Calculated properties

When M-type LuTaO4 ((100) biaxial strain, ε = -1%) is calculated with PET-OMat-S (machine-learned potential), the E(ε) − E(0) is 2.462 meV atom⁻¹ and the mean biaxial stress (tension positive) is -3.398 GPa.
We ran r²SCAN on BaMg2S3(011) surface (space group Immm) and found that its γ_surf is 0.56 J/m^2.
When C11H18N8O3 (space group Pmn21) is calculated with r2SCAN+rVV10, the number of 2p electrons per carbon atom in filled states is 2.4, the DOS-weighted average of E − E_VBM over occupied C 2p states is -4.99 eV, the number of 1s electrons per hydrogen atom in filled states is 0.6, the DOS-weighted average of E − E_VBM over occupied H 1s states is -5.48 eV, the number of 2p electrons per oxygen atom in filled states is 4.6 and the DOS-weighted average of E − E_VBM over occupied O 2p states is -3.31 eV.
When GeNb3O6 (space group P63/mcm) is calculated with r²SCAN, the absorption cross section per unit volume of a small sphere in water from 400 to 700 nm is 4.1 μm²/μm³ and the absorption cross section per unit volume of a small sphere in water from 700 to 1350 nm is 1.5 μm²/μm³.
When MgIn2S4 (space group Imma) is calculated with r2SCAN+rVV10 (remark: in the model cell's axes, which needn't be the real crystal's), the C11 is 132 GPa, the C12 is 39.1 GPa, the C13 is 67.1 GPa, the C33 is 97.9 GPa, the C44 is 42.2 GPa and the C66 is 15.5 GPa.
When CaPd4P2 (space group P42/mnm) is calculated with PBEsol with the coupling to phonons, the electronic specific heat coefficient γ is 12.18 mJ/(mol K²).
When Ba3SiS5 (space group Pnma) (calculated at 600 K) is calculated with r2SCAN+rVV10, the 3rd-order/2nd-order force ratio in percent for thermal displacements with classical statistics is 26, the percentage contribution of four-phonon processes to the scattering of heat-carrying phonons is 14 and the coherences' conductivity κC as a percentage of total lattice thermal conductivity is 32.
When PdAuF5(010) surface (space group P-1) (terminated by a half-occupied layer of Au over F, from the bulk band edges) is calculated with HSE, the surface electron affinity is 5.95 eV.
When LiAg2Al3O6 (space group C2/m) is calculated with r²SCAN, the harmonic average of the effective mass of holes over crystal directions is 1.616 mₑ.
When Ba2SrSiCl2 (space group Immm) is calculated with rVV10, the near-Fermi-level density of states (DOS, window half-width ≈ 0.2 eV) is 0.283 states/eV per atom, the G_VRH is 13.49 GPa, the Young's modulus (Voigt–Reuss–Hill average) is 34.35 GPa, the ν_VRH is 0.273, the polycrystalline longitudinal sound velocity is 3.390 km/s and the transverse wave speed cT in a polycrystalline solid is 1.893 km/s.
When CuV2F12 (space group P-1) is calculated with r2SCAN+rVV10 (remark: without LO-TO splitting), the highest-frequency Γ mode without LO–TO splitting is 796 cm-1.
When K2AgNbS4 (space group Fddd) is calculated with r2SCAN+rVV10, the crystal density is 3.15 g/cm3, the energy above the lowest-energy combination of other phases is -4 meV atom⁻¹ and the crystal binding energy relative to isolated atoms is 4.16 eV atom⁻¹.
When La2Pd4InGa3 (space group P-4m2) is calculated with r²SCAN, the magnitude of CQ(In) is 97.5 MHz and the frequency of the uppermost In NQR line is 16.3 MHz.
We ran r²SCAN on rhombohedral Y2Fe17N3 and found that its ⟨q_Bader⟩(Y) is 1.79 e, its ⟨q_Bader⟩(Fe) is 0.06 e and its ⟨q_Bader⟩(N) is -1.53 e.
When MgInGe (space group P-62m) is calculated with r²SCAN, the imaginary part of the dielectric constant due to interband transitions at 3 eV is 19 and the imaginary part of the dielectric constant due to interband transitions at 5 eV is 3.6.
We ran r2SCAN+rVV10 on Fr2TlInBr6 (space group Fm-3m) and found that its shortest In–Br bond length is 2.68 angstrom, its shortest Tl–Br bond length is 3.09 angstrom and its shortest Fr–Br bond length is 4.08 angstrom.
We ran r²SCAN on a Cl_i center in a-O-Nb (28.6 at.% Nb, balance O) (average over sites) (remark: the same calculation in HSE06 failed its lab check; a learned potential made the glass) and found that its ε(0/+) − Ev is 1.64 eV, its ε(-/0) − Ev is 0.63 eV and its ε(-/+) − Ev is 1.14 eV.
We ran r2SCAN+U on Ag3UI2F6 (space group C2/m) and found that its calculated direct band gap is 2.07 eV and its calculated energy gap including spin-orbit interaction is 1.79 eV.
We ran r²SCAN on Ti3TaMn2 (space group P4/mmm) and found that its zz component of the Ta electric-field-gradient tensor in its principal axis system is 0.26 ×10²¹ V/m², its Ta quadrupolar asymmetry parameter ηQ is 0.00, its magnitude of CQ(Ta) is 20.1 MHz, its frequency of the uppermost Ta NQR line is 4.30 MHz, its zz component of the Mn electric-field-gradient tensor in its principal axis system is 1.38 ×10²¹ V/m² and its Mn quadrupolar asymmetry parameter ηQ is 0.00.
We ran r²SCAN on apatite-type NaSr3Gd(PO4)3F and found that its magnetic moment at the Gd site is 6.90 μ_B.
When CaLa2F8 (space group C2/m) is calculated with r²SCAN, the rms vibrational amplitude of Ca in the a direction at 298 K is 0.094 angstrom, the √⟨u_b²⟩ of Ca at 298 K is 0.092 angstrom, the square root of the c-axis mean-square displacement (MSD) of Ca at 298 K is 0.081 angstrom, the rms vibrational amplitude of La in the a direction at 298 K is 0.083 angstrom, the √⟨u_b²⟩ of La at 298 K is 0.067 angstrom and the square root of the c-axis mean-square displacement (MSD) of La at 298 K is 0.080 angstrom.
We ran r²SCAN on V2Mn2Ga (space group I4mm) and found that its ⟨q_Bader⟩(V) is 0.59 e, its ⟨q_Bader⟩(Mn) is -0.29 e and its ⟨q_Bader⟩(Ga) is -0.61 e.
When LiCdGaF6 (space group P-31c) is calculated with r2SCAN shifted to the HSE06 gap, the direct optical absorption onset E_onset at 1 μm⁻¹ is 7.38 eV, the calculated blueshift of the absorption onset from the bandgap is 0.52 eV, the direct optical absorption onset E_onset at 10 μm⁻¹ is 8.00 eV, the optical absorption coefficient for vertical transitions at a wavelength of 589 nm is 0.00 per μm and the limiting efficiency of a 0.5-micrometre-thick solar cell based on the direct absorption spectrum is 0.0 %.
We ran GGA-PBEsol on ZrInAl2 (space group I-4m2) and found that its near-Fermi-level density of states (DOS, window half-width ≈ 0.2 eV) is 0.328 states/eV per atom, its Fermi velocity averaged over the Fermi surface is 6.273 10⁵ m/s, its G_VRH is 75.82 GPa, its Young's modulus (Voigt–Reuss–Hill average) is 182.1 GPa, its C11 is 177.9 GPa and its C12 is 86.29 GPa.